Computed values

Crystal	Symmetry	Functional	Result
3R-cuprous aluminate	-	PBE+U	conventional cell volume (hexagonal axes) 124.3 Å³; number of atoms in the cell 12; volume per atom 10.35 Å³
titanium rhodium boride (Ti7Rh2B10)	Cmmm	DFT-PBE	conventional cell volume (Z = 2) 376.6 Å³; volume per atom 9.910 Å³
CuCo2O4	R3m	r2SCAN+U	cell volume V (hexagonal axes, 42 atoms) 399.4 Å³
PdGe (palladium monogermanide)	Cmcm	PET-MAD-S 1.6 (machine-learned potential)	unit cell volume 135.7 Å³; number of formula units Z 4
SiGe	Imm2	DFT-PBEsol	cell volume V 425.3 Å³; number of formula units Z 10; volume per atom 21.27 Å³
CsRbMgI4	Cmcm	vdW-DF2	unit cell volume 1317 Å³; number of atoms in the cell 28
potassium lithium protactinium sulfide (K2LiPa3S8)	Cm	r2SCAN+rVV10	unit cell volume 822.9 Å³; number of formula units Z 2
Mg3ZnO4	R-3m	DFT-r2SCAN	unit cell volume (hexagonal axes) 449.7 Å³; number of formula units Z 6
CsCl-type ruthenium aluminide	-	r2SCAN+rVV10	unit cell volume (2 atoms) 26.36 Å³
Hf4Rh7Sn6 intermetallic	Im-3m	DFT-r2SCAN	unit cell volume 615.1 Å³; number of atoms in the cell 34
lanthanum silicide (La3Si2)	P4/mbm	DFT-PBE	conventional cell volume 282.3 Å³; number of atoms in the cell 10; volume per atom 28.23 Å³
In2AsBi	I-42d	SevenNet-l3i5 (machine-learned potential)	unit cell volume 553.3 Å³; number of formula units Z 4